First-principles data

PBE run on Ni2TiSn (space group Fm-3m) finished: unit cell volume = 230.1 Å³, number of atoms in the cell = 16, volume per atom = 14.38 Å³
PBEsol run on TiRhCuAl (space group #99) finished: unit-cell volume = 54.57 Å³, number of formula units Z = 1, volume per atom = 13.64 Å³
r2SCAN run on Rb₂NaTa₃S₉ (space group #164) finished: conventional cell volume (Z = 1) = 342.0 Å³
rev-vdW-DF2 run on PtSeTe (space group #156) finished: cell volume (Z = 1) = 67.75 Å³
r2SCAN run on W₂B (space group #140) finished: unit-cell volume = 147.1 Å³, number of atoms in the cell = 12, volume per atom = 12.26 Å³
PET-OMat-S (machine-learned potential) run on La2MoWN6 (space group R3) finished: unit cell volume (hexagonal axes, 30 atoms) = 395.6 Å³, volume per atom = 13.19 Å³
HSE06 run on Cs₂Ga(NH₂)F₄ (space group #4) finished: cell volume (Z = 2) = 355.6 Å³
PET-OMat-S (machine-learned potential) run on FePdCu₂ (space group #99) finished: cell volume = 51.30 Å³, number of atoms in the cell = 4
optB88-vdW run on TiTaNbIr (space group #216) finished: cell volume V (16 atoms) = 261.3 Å³
PET-OMat-S (machine-learned potential) run on MgZnMo₂N₄ (space group #164) finished: cell volume (8 atoms) = 80.22 Å³
r2SCAN+rVV10 run on NpO2(IO3)2 (space group P21/c) finished: unit cell volume = 340.6 Å³, number of atoms in the cell = 22, volume per atom = 15.48 Å³
r2SCAN run on Ni₇CuSi₄ (space group #6) finished: volume of the unit cell = 129.2 Å³, number of formula units Z = 1, volume per atom = 10.77 Å³
r2SCAN run on BaBe₂B₂O₆ (space group #137) finished: volume of the unit cell = 443.5 Å³, number of atoms in the cell = 44
r2SCAN run on KBeSb (space group P-6m2) finished: unit-cell volume (3 atoms) = 83.31 Å³, volume per atom = 27.77 Å³
TM run on Rh2Pt3 (space group R-3m) finished: volume of the conventional unit cell (hexagonal axes) = 218.1 Å³, number of formula units Z = 3
r2SCAN run on rutile NbO₂ finished: cell volume V = 70.68 Å³, number of atoms in the cell = 6
r2SCAN+U run on Tutton's salt Rb₂Fe(SO₄)₂·6H₂O finished: unit cell volume = 689.4 Å³, number of atoms in the cell = 62
PBE run on Ti₃TaSi₈ (space group #21) finished: unit cell volume = 342.6 Å³, number of atoms in the cell = 24, volume per atom = 14.27 Å³
PET-OMAD-S (machine-learned potential) run on ZnO (space group #216) finished: volume of the conventional unit cell (Z = 4) = 94.34 Å³, volume per atom = 11.79 Å³
r2SCAN run on GaAlO₃ (space group #33) finished: volume of the unit cell = 384.4 Å³, number of atoms in the cell = 40
r2SCAN run on Zn3Sc2N4 (space group P-3m1) finished: conventional cell volume (18 atoms) = 205.7 Å³, volume per atom = 11.43 Å³
r2SCAN+rVV10 run on NbF₄ (space group #139) finished: conventional cell volume = 129.1 Å³, number of atoms in the cell = 10
r2SCAN run on Y5Co2Pt (space group I4/mcm) finished: unit-cell volume (Z = 4) = 743.0 Å³
LDA run on Pb4S3Te (space group R-3m) finished: unit cell volume (hexagonal axes) = 629.7 Å³, number of formula units Z = 3, volume per atom = 26.24 Å³
r2SCAN run on Ag₂MgF₄ (space group #139) finished: unit cell volume = 184.9 Å³, number of atoms in the cell = 14
PBEsol run on Ir₂Ga₂Ge (space group #164) (remark: doubtful: it relaxed to a cell whose proportions differ from the given one's by over 8%) finished: cell volume (Z = 1) = 78.92 Å³
r2SCAN+rVV10 run on Rb₃La₂PaS₆ (space group #12) finished: unit cell volume = 704.4 Å³, number of atoms in the cell = 24
r2SCAN run on AmAu₄ (space group #139) finished: unit cell volume (Z = 2) = 212.1 Å³
r2SCAN run on AgLuTe2 (space group P-421m) finished: volume of the conventional unit cell (8 atoms) = 229.5 Å³
HSE06 run on Cr3FeAl4 (space group P4/mmm) (remark: not the ground state; doubtful) finished: volume of the unit cell (8 atoms) = 115.9 Å³, volume per atom = 14.48 Å³
PBEsol run on Ge₅SiN₈ (space group #166) finished: unit cell volume (hexagonal axes) = 405.7 Å³, number of formula units Z = 3
r2SCAN run on AgV2Sb3 (space group P-4m2) finished: cell volume V (6 atoms) = 119.4 Å³